r2SCAN+D4 gives Hg2TeI3 in P21/c a net magnetic moment of 0.00 μB per formula unit.

PBEsol+SOC predicts that CsUTiTe5 in Pmma (remark: other calculations of this phase find no net moment) has a magnetic moment of 1.38 μB/formula unit.

r2SCAN+U gives MnVO4 in Imma a total spin moment per formula unit of 0.00 μB.

HISS predicts that Ti4Nb4Mo4CoCu3 in P-43m (remark: another spin order may be lower) has a magnetic moment of 2.14 μB/formula unit.